compound & symmetry & theory & unscreened plasma frequency [eV] & square root of the mean-square Fermi velocity [×10⁵ m/s] & ρ0λ product [×10⁻¹⁶ Ω m²] & ωp,min [eV] & maximum plasma frequency [eV] & ρλ along the most favorable axis [×10⁻¹⁶ Ω m²] \\
\hline
thulium ruthenium germanide TmRu2Ge2 & I4/mmm & DFT-r2SCAN & 4.35 & 5.52 & 15.0 & 3.82 & 5.25 & 10.6 \\
hafnium zirconium titanium silicide HfZr4TiSi4 & P4/m & DFT-r2SCAN & 2.33 & 2.65 & 25.7 & 2.30 & 2.35 & 25.2 \\
strontium titanium iridium oxide Sr2TiIrO6 & C2/m & DFT-r2SCAN & 2.31 & 3.03 & 28.9 & 2.30 & 2.33 & 28.8 \\
intermetallic Ni2Pt2Cu & Immm & DFT-r2SCAN & 5.11 & 3.99 & 10.1 & 4.48 & 5.78 & 8.19 \\
ScCoRh2C & P4/mmm & DFT-r2SCAN & 1.73 & 2.22 & 38.8 & 1.71 & 1.77 & 35.7 \\
intermetallic Nb3W2Mo & Imma & DFT-r2SCAN & 7.59 & 8.32 & 7.41 & 6.98 & 8.08 & 6.58 \\
CuPS & Pnma & DFT-r2SCAN & 0.48 & 2.24 & 517 & 0.29 & 0.73 & 249 \\
intermetallic Cu2Au8Sn & C2/m & DFT-r2SCAN & 6.28 & 9.68 & 12.7 & 6.08 & 6.45 & 12.2 \\
intermetallic ScMg2 & P6/mmm & DFT-r2SCAN & 4.56 & 4.67 & 12.4 & 4.34 & 4.97 & 10.2 \\
intermetallic MnFe6Co2 & C2/m & DFT-r2SCAN & 5.13 & 4.31 & 11.2 & 4.96 & 5.32 & 10.3 \\
Ir4Pt & Immm & DFT-r2SCAN & 8.24 & 6.09 & 4.73 & 7.60 & 8.91 & 4.07 \\
YPd7Sb2 & I4/mmm & DFT-r2SCAN & 4.17 & 5.49 & 18.9 & 4.08 & 4.33 & 18.7 \\
intermetallic Fe4Rh5Pt & P4/mmm & DFT-r2SCAN & 5.08 & 5.08 & 12.8 & 3.86 & 5.59 & 9.86 \\
SSbZr2 & R3m & DFT-r2SCAN & 4.57 & 5.30 & 13.3 & 4.54 & 4.63 & 12.9 \\
intermetallic Y3Ir2Ga & P4/mmm & DFT-r2SCAN & 4.83 & 6.74 & 14.8 & 4.10 & 5.16 & 13.1 \\
terbium nickel boride TbNi2B2 & C2/c & DFT-r2SCAN & 3.46 & 3.53 & 15.7 & 2.68 & 3.96 & 12.5 \\
Mg5PdAu2 & Pbam & DFT-r2SCAN & 6.41 & 9.28 & 11.7 & 6.20 & 6.62 & 11.4 \\
holmium ruthenium germanide Ho3Ru2Ge3 & Cmcm & DFT-r2SCAN & 2.19 & 3.05 & 33.5 & 1.79 & 2.79 & 22.1 \\
intermetallic Rh2In2Ga & Immm & DFT-r2SCAN & 5.98 & 8.11 & 11.6 & 4.62 & 7.17 & 8.07 \\
scandium zirconium selenide ScZrSe3 & C2/m & DFT-r2SCAN & 3.20 & 4.96 & 24.2 & 2.43 & 3.90 & 16.0 \\
intermetallic SrMg8Al4 & I4/mmm & DFT-r2SCAN & 4.82 & 7.13 & 16.4 & 4.12 & 5.97 & 11.7 \\
intermetallic Y3Cu2Ga9 & Immm & DFT-r2SCAN & 4.24 & 5.75 & 17.0 & 3.57 & 4.55 & 15.2 \\
scandium hafnium indium nitride Sc2Hf4In3N3 & C2/c & DFT-r2SCAN & 3.43 & 5.50 & 24.1 & 2.12 & 3.93 & 18.7 \\
strontium lanthanum aluminum oxide Sr2LaAl2O7 & I4/mmm & DFT-r2SCAN & 1.37 & 1.38 & 40.3 & 0.97 & 1.53 & 31.6 \\